crystal; symmetry; case; functional; remark; result
Zr3MnGa3Ge2; P-62m; -; DFT-r2SCAN; -; "energy above hull 153 meV/atom; cohesive energy 4.58 eV/atom; states at Fermi level 0.34 per eV per atom; unenhanced Sommerfeld coefficient 7.29 mJ/(mol K²); density 7.36 g/cm³"
BaSrAs6; Cm; -; r2SCAN+rVV10; -; "energy above hull 8 meV/atom; cohesive energy 3.58 eV/atom; states at Fermi level 0.06 per eV per atom; unenhanced Sommerfeld coefficient 1.12 mJ/(mol K²); density 5.33 g/cm³"
BaPdGeSi2; I4mm; -; DFT-r2SCAN; -; "energy above hull 54 meV/atom; cohesive energy 4.39 eV/atom; states at Fermi level 0.33 per eV per atom; unenhanced Sommerfeld coefficient 3.95 mJ/(mol K²); density 5.99 g/cm³"
YPdGa2Al; I-4m2; -; DFT-r2SCAN; -; "energy above hull 77 meV/atom; cohesive energy 4.26 eV/atom; states at Fermi level 0.41 per eV per atom; unenhanced Sommerfeld coefficient 4.80 mJ/(mol K²); density 6.63 g/cm³"
Sc5HfIn6; Immm; -; DFT-r2SCAN; -; "energy above hull 11 meV/atom; cohesive energy 3.90 eV/atom; states at Fermi level 0.52 per eV per atom; unenhanced Sommerfeld coefficient 14.8 mJ/(mol K²); density 6.84 g/cm³; formation energy with spin-orbit coupling -0.500 eV/atom"
LaY2Pt; Pnma; -; DFT-r2SCAN; -; "energy above hull 23 meV/atom; cohesive energy 5.19 eV/atom; states at Fermi level 0.80 per eV per atom; unenhanced Sommerfeld coefficient 7.56 mJ/(mol K²); density 7.15 g/cm³; formation energy with spin-orbit coupling -0.718 eV/atom"
MoPd9Zn2; P4/mmm; -; DFT-r2SCAN; -; "energy above hull 32 meV/atom; cohesive energy 4.04 eV/atom; states at Fermi level 0.67 per eV per atom; unenhanced Sommerfeld coefficient 19.1 mJ/(mol K²); density 11.19 g/cm³"
Y2B3C2; Cmmm; -; DFT-r2SCAN; -; "isochoric heat capacity (50 K) 11.9 J/(mol K); isochoric heat capacity (100 K) 42.0 J/(mol K); isochoric heat capacity (200 K) 91.0 J/(mol K); isochoric heat capacity (298 K) 119.0 J/(mol K); isochoric heat capacity (600 K) 152.6 J/(mol K); isochoric heat capacity (1000 K) 165.2 J/(mol K)"
amorphous B66K18Si16 oxide; -; -; r2SCAN+rVV10; a learned potential made the glass; "vibrational entropy at 300 K 1.85 k_B per atom; zero-point energy 115 meV/atom"
Ni5LiP; P4/mmm; +4.5% uniaxial strain along [110], other dimensions held; PBEsol+DMFT; -; electronic heat capacity coefficient γ 30.282 mJ/(mol K²)
non-crystalline Ta2O5-ZrO2-Al2O3 (molar ratio 57.6:30.5:11.9); -; -; r2SCAN+rVV10; a learned potential made the glass; "vibrational entropy at 300 K 2.32 k_B per atom; zero-point energy 73.7 meV/atom"
La8GaSb5; I-4; -; r2SCAN+rVV10; -; "energy above hull 8 meV/atom; cohesive energy 4.84 eV/atom; states at Fermi level 1.06 per eV per atom; unenhanced Sommerfeld coefficient 34.9 mJ/(mol K²); density 6.62 g/cm³; formation energy with spin-orbit coupling -1.213 eV/atom"